Ca2SiS4 (calcium thiosilicate) (Pnma, #62), interstitial S (S_{i}) by r2SCAN with HSE06 band edges -> (+2/+1) CTL above the VBM 0.56 eV, (+2/+1) CTL below the CBM 3.69 eV, (+1/0) CTL above the VBM 0.82 eV, (+1/0) CTL below the CBM 3.43 eV, (0/−2) CTL above the VBM 2.60 eV, (0/−2) CTL below the CBM 1.65 eV
Sr(NO3)2 (strontium nitrate) (Pa-3, #205), La dopant on a Sr site (LaSr) by r2SCAN with HSE06 band edges (remark: further charges may be stable) -> (+1/−1) CTL above the VBM 4.48 eV, (+1/−1) CTL below the CBM 1.40 eV
natrotantite (Na2Ta4O11), Ti dopant on a Ta site (TiTa), site 18e at 0.36 0 0.25 by HSE06 hybrid DFT -> (−1/−2) CTL above the VBM 4.45 eV, (−1/−2) CTL below the CBM 0.56 eV
Be2C (beryllium carbide) (Fm-3m, #225), Al dopant on a Be site (AlBe) by HSE06 hybrid DFT -> (+1/0) CTL above the VBM 1.89 eV, (+1/0) CTL below the CBM 0.02 eV
amorphous TiO2, Os on Ti's site, mean over sites by HSE06 hybrid DFT (remark: this method failed its lab check; a learned potential made the glass) -> (+2/+1) CTL above the VBM 1.82 eV, (+2/+1) CTL below the CBM 2.42 eV, (+1/0) CTL above the VBM 2.68 eV, (+1/0) CTL below the CBM 1.56 eV, (0/−1) CTL above the VBM 3.28 eV, (0/−1) CTL below the CBM 0.97 eV
Mg3TeSe2 (Cc, #9), Li dopant on a Mg site (LiMg), site 4a at 0.03 0.24 0.5 by r2SCAN+rVV10 with HSE06 band edges (remark: further charges may be stable) -> (0/−1) CTL above the VBM 1.10 eV, (0/−1) CTL below the CBM 2.14 eV
SrAgSF (P4/nmm), F vacancy by DD-RSH-CAM (remark: The perfect crystal gains by a distortion that a defect or a carrier set off in another calculation, so it is probably unstable at 0 K, and these numbers are for the undistorted form) -> (+1/0) CTL above the VBM 3.11 eV, (+1/0) CTL below the CBM 0.01 eV
beta-Ca2SiO4 (P21/c), F on O's site, site 4e at 0.28 0.51 0.06 by HSE06 hybrid DFT -> (+1/−1) CTL above the VBM 5.31 eV, (+1/−1) CTL below the CBM 1.34 eV
pre-perovskite PbTiO3 (I4/m), Ti on Pb's site by r2SCAN with HSE06 band edges (remark: further charges may be stable) -> (+2/+1) CTL above the VBM 2.87 eV
AgAl3As2Se2 (P-4m2), Se on Al's site, site 1d at 0 0 0.5 by HSE06 hybrid DFT -> (+1/0) CTL above the VBM 0.92 eV, (+1/0) CTL below the CBM 1.14 eV, (0/−1) CTL above the VBM 1.06 eV, (0/−1) CTL below the CBM 1.00 eV
BaHfSi3O9 (P-6c2, #188), vacant Ba site (VBa) by DD-RSH-CAM (remark: further charges may be stable) -> (−1/−2) CTL above the VBM 2.77 eV, (−1/−2) CTL below the CBM 6.06 eV
alpha-quartz silica, C–Zr complex (CSi–ZrSi) by PBE0 (remark: C_Si–Zr_Si(-2) has rearranged away from the named sites; the host may rearrange around C_Si–Zr_Si(-2)) -> (−1/−2) CTL above the VBM 7.14 eV
Sr2ZnP2 (Ibam, #72), C dopant on a P site (CP) by HSE06 hybrid DFT -> (+2/0) CTL above the VBM 0.14 eV, (+2/0) CTL below the CBM 1.25 eV, (0/−1) CTL above the VBM 0.78 eV, (0/−1) CTL below the CBM 0.62 eV
C4H4CaO6 (calcium tartrate) (C2/c, #15), Cl dopant on an O site (ClO), site 8f at 0.1 0.46 0.8 by r2SCAN+rVV10 with HSE06 band edges -> (+1/0) CTL above the VBM 3.65 eV, (+1/0) CTL below the CBM 2.66 eV
wurtzite-stannite Cu2CdGeS4 (Pmn21), F on S's site, site 2a at 0 0.35 0.9 by HSE06 hybrid DFT -> (+1/−1) CTL above the VBM 1.15 eV, (+1/−1) CTL below the CBM 0.53 eV
RbDyO2 (R-3m, #166), H in an interstitial position (H_{i}) by r2SCAN with HSE06 band edges (remark: 4f levels left out) -> (+1/−1) CTL above the VBM 3.58 eV, (+1/−1) CTL below the CBM 1.49 eV
ordered Hg0.75Zn0.25S (P-43m, #215), H in an interstitial position (H_{i}) by r2SCAN+rVV10 with HSE06 band edges -> (+1/0) CTL above the VBM 1.04 eV, (+1/0) CTL below the CBM 0.00 eV
2H-barium nickelate, F dopant on an O site (FO) by r2SCAN with HSE06 band edges (remark: further charges may be stable) -> (+1/0) CTL above the VBM 1.79 eV, (+1/0) CTL below the CBM 1.46 eV
α-zinc sulfate, N dopant on an O site (NO), site 4c at 0.35 0.25 0.45 by r2SCAN with HSE06 band edges (remark: By its imaginary polar vibration the perfect crystal would distort at 0 K, and these numbers are for the undistorted form) -> (0/−1) CTL above the VBM 2.29 eV, (0/−1) CTL below the CBM 3.95 eV
CdPtGeO5 (C2/c), In on Cd's site by DD-RSH-CAM (remark: further charges may be stable) -> (+1/−1) CTL above the VBM 2.38 eV, (+1/−1) CTL below the CBM 1.03 eV
zinc-blende Si0.5Ge0.5, P–vacancy complex (PGe–VSi), an ordered alloy by HSE06 hybrid DFT -> (+1/0) CTL above the VBM 0.11 eV, (+1/0) CTL below the CBM 0.98 eV, (0/−1) CTL above the VBM 0.46 eV, (0/−1) CTL below the CBM 0.63 eV, (−1/−2) CTL above the VBM 0.84 eV, (−1/−2) CTL below the CBM 0.25 eV
Cu2ZrTe3 (C2/m), Zr vacancy by r2SCAN+rVV10 with HSE06 band edges -> (0/−1) CTL above the VBM 0.04 eV, (0/−1) CTL below the CBM 0.26 eV, (−1/−2) CTL above the VBM 0.08 eV, (−1/−2) CTL below the CBM 0.22 eV
PbSnTe2 (R3m, #160), vacant Sn site (VSn) by HSE06 hybrid DFT -> (0/−1) CTL above the VBM 0.00 eV, (0/−1) CTL below the CBM 0.53 eV, (−1/−2) CTL above the VBM 0.02 eV, (−1/−2) CTL below the CBM 0.50 eV
Pr2(HPO3)3·H2O (P2_1/c, #14), vacant O site (VO), site 4e at 0.34 0.12 0.8 by r2SCAN with HSE06 band edges (remark: further charges may be stable; 4f levels left out) -> (+2/0) CTL above the VBM 2.82 eV, (+2/0) CTL below the CBM 4.61 eV
K2Mg2AsP (P4mm), As vacancy by DD-RSH-CAM -> (+3/+2) CTL above the VBM 0.10 eV, (+3/+2) CTL below the CBM 2.59 eV, (+2/+1) CTL above the VBM 0.75 eV, (+2/+1) CTL below the CBM 1.95 eV, (+1/0) CTL above the VBM 2.35 eV, (+1/0) CTL below the CBM 0.34 eV
trirutile zinc antimonate, interstitial O (O_{i}) by r2SCAN with HSE06 band edges -> (+2/+1) CTL above the VBM 0.59 eV, (+2/+1) CTL below the CBM 2.17 eV, (+1/0) CTL above the VBM 0.63 eV, (+1/0) CTL below the CBM 2.14 eV
Al2TeSe2 (I4_1md, #109), antisite Te on the Se sublattice (TeSe) by HSE06 hybrid DFT -> (0/−2) CTL above the VBM 3.14 eV, (0/−2) CTL below the CBM 0.15 eV
hexagonal lanthanum oxide, Hf–H complex (Hf_{La}–H_{i}) by r2SCAN meta-GGA -> (+2/0) CTL above the VBM 2.60 eV
BaAs2O6 (C2/c, #15), La dopant on a Ba site (LaBa) by HSE06 hybrid DFT -> (+1/−1) CTL above the VBM 3.78 eV, (+1/−1) CTL below the CBM 1.22 eV
Cd4Te3Se (P-43m), interstitial H by r2SCAN+rVV10 with HSE06 band edges -> (+1/−1) CTL above the VBM 1.27 eV, (+1/−1) CTL below the CBM 0.17 eV
K5AuP2 (P6_3/mmc, #194), C dopant on a P site (CP) by HSE06 hybrid DFT -> (+1/0) CTL above the VBM 0.63 eV, (+1/0) CTL below the CBM 0.60 eV
Ti2RhIrAs2 (Pm, #6), C dopant on an As site (CAs), site 1b at 0.12 0.5 0.88 by HSE06 hybrid DFT (remark: further charges may be stable) -> (+1/−1) CTL above the VBM 0.34 eV, (+1/−1) CTL below the CBM 1.38 eV